First-principles data

crystal & symmetry & method & remark & result \\
\hline
MgZnCdHgSe4 & I-4, no. 82 & r²SCAN & - & cell volume 427.5 Å³; number of formula units Z 2 \\
BaB2S & P4/mmm, no. 123 & r²SCAN & - & cell volume 230.9 Å³; number of atoms in the cell 12 \\
Cs3KRb2S6 & Imm2 & PBEsol & - & unit-cell volume 915.8 Å³; number of formula units Z 2 \\
ScAl2N3 & P3m1, no. 156 & PBE & - & conventional cell volume (Z = 1) 71.84 Å³ \\
Pb2TiSnO6 & R3m, no. 160 & MACE-MPA-0 (machine-learned potential) & - & cell volume (hexagonal axes, 30 atoms) 405.8 Å³ \\
BePb2SSe2 & P-3m1, no. 164 & LAK & - & unit-cell volume 147.6 Å³; number of atoms in the cell 6; volume per atom 24.61 Å³ \\
BaCd2P2 & P-3m1 & r²SCAN & - & unit cell volume 129.0 Å³; number of formula units Z 1 \\
Au3AgSn4 & R3, no. 146 & PET-OMAD-S (machine-learned potential) & - & conventional cell volume (hexagonal axes) 506.7 Å³; number of atoms in the cell 24 \\
TlHgSbBr6 & P312, no. 149 & r²SCAN & - & unit cell volume 328.4 Å³; number of formula units Z 1 \\
Na4NiPtSe4 & Cm & LDA & - & conventional cell volume 408.6 Å³; number of atoms in the cell 20 \\
B20 NiSi & P213 & r²SCAN & - & unit-cell volume (8 atoms) 89.02 Å³ \\
HfZn & Pnma & r²SCAN & - & conventional cell volume (8 atoms) 143.5 Å³ \\
AgHf2Ti & P4/mmm, no. 123 & HSE06 & - & unit cell volume 79.28 Å³; number of formula units Z 1; volume per atom 19.82 Å³ \\
Ga4BAs5 & R3m, no. 160 & PBE & - & cell volume (hexagonal axes, 30 atoms) 653.4 Å³; volume per atom 21.78 Å³ \\
BeW2O7 & Pnn2 & r²SCAN & - & conventional cell volume 257.8 Å³; number of atoms in the cell 20 \\
Ni5AlAs & P4/mmm, no. 123 & optB86b-vdW & - & cell volume V 84.27 Å³; number of atoms in the cell 7 \\
Ta4InSe4S4 & F-43m & PET-MAD-S 1.6 (machine-learned potential) & - & unit cell volume 1162 Å³; number of atoms in the cell 52 \\
TiNbGe2Si2 & C2, no. 5 & PBE & - & volume of the unit cell (12 atoms) 184.3 Å³ \\
Zr3N & P6322 & PET-OMat-S (machine-learned potential) & - & unit-cell volume (8 atoms) 145.9 Å³; volume per atom 18.24 Å³ \\
Cd2MgS3 & P6_3mc, no. 186 & r²SCAN & - & unit cell volume (12 atoms) 293.9 Å³ \\
wolframite-type NiMoO4 & P2/c & HSE06 & not the ground state & unit-cell volume 127.0 Å³; number of atoms in the cell 12 \\
Hf3TaO & R-3m & PBEsol & - & unit cell volume (hexagonal axes, Z = 3) 255.4 Å³ \\
Zr2Ti2Ge3 & C2/m & PET-OMat-S (machine-learned potential) & - & unit cell volume 283.7 Å³; number of atoms in the cell 14; volume per atom 20.27 Å³ \\
hydroxyl topaz (Al2SiO4(OH)2) & Pnma, no. 62 & optB86b-vdW & - & unit-cell volume 361.7 Å³; number of atoms in the cell 44 \\
Ca4NPTe & Cmcm, no. 63 & PBEsol & - & conventional cell volume 656.9 Å³; number of atoms in the cell 28; volume per atom 23.46 Å³ \\
Tl2SBr5Cl & I4mm, no. 107 & PBEsol & - & conventional cell volume (Z = 2) 501.4 Å³ \\
LiTiPtAl & F-43m, no. 216 & MACE-MPA-0 (machine-learned potential) & - & unit cell volume 231.4 Å³; number of formula units Z 4; volume per atom 14.46 Å³ \\
Ca2Ti2O5S & Amm2, no. 38 & PW91 & - & volume of the conventional unit cell 286.5 Å³; number of atoms in the cell 20 \\
TaW3Mo3 & Cm, no. 8 & EAM (force field) & - & unit cell volume 225.1 Å³; number of atoms in the cell 14 \\
SiC & Amm2, no. 38 & MS1 & - & unit cell volume 178.4 Å³; number of atoms in the cell 16 \\
Cs2LaYSe4 & P2/m & r²SCAN+rVV10 & - & volume of the conventional unit cell 271.0 Å³; number of atoms in the cell 8; volume per atom 33.87 Å³ \\
zincblende InSb & F-43m, no. 216 & r²SCAN & - & unit cell volume 282.1 Å³; number of atoms in the cell 8 \\